P63/mmc C(0001) on F-43m TiPtGe(110); r2SCAN+rVV10 (remark: this method failed a lab check: work of separation); work of separation 0.54 J/m²
ordered Mg0.25Cd0.25Hg0.5Se in Pm; HSE06; computed smallest direct gap 1.081 eV
1T-tantalum(IV) sulfide in P-3m1, +1.2% uniaxial strain parallel to [11-20]; rVV10; lowest optical phonon at the zone centre (negative if imaginary) 201.3 cm⁻¹
LiCoC2O6 in R-3; r2SCAN+U; energy above hull 4 meV/atom; density 3.62 g/cm³
Sr6Bi2Ga12O27 in R3; r²SCAN; bulk over shear modulus 2.09; longitudinal sound speed 5.03 km/s; transverse sound speed 2.72 km/s; mean sound speed 3.03 km/s; Debye temperature 369 K; minimum lattice thermal conductivity 0.97 W/(m K)
BiPd2Ca in Fm-3m; r²SCAN; states at Fermi level with spin-orbit coupling 0.45 per eV per atom
La3As5O12 in I-43m; HSE06; electronic permittivity 3.92; refractive index 1.98; birefringence 0.000; reflectance below the gap 0.108; electronic polarisability 38.5 Å³ per formula unit
PdCsO6Br in P312, +2.25% biaxial (11-20) strain at constant perpendicular cell length; DD-r2SCANH; computed smallest direct gap 3.719 eV
MnMg2IBr5 in Cm, FM state; rVV10; largest spin moment on one atom 4.494 μB
NaBa2AcTe4 in P2/m; r2SCAN+rVV10 shifted to the HSE06 gap; refractive index at 589 nm (at 43° from a) 2.63; refractive index at 589 nm (along b) 2.66; refractive index at 589 nm (at 24° from c) 2.72
Hf5Ta in P-62m; PET-OMat-S (machine-learned potential); volume 21.7 Å³/atom
Mg5ScY6 in Immm; r²SCAN; shear modulus 22.3 GPa; Young's modulus 57.2 GPa; Poisson ratio 0.28; density 3.45 g/cm³; hydrostatic bulk modulus 43.4 GPa; universal anisotropy index 3.2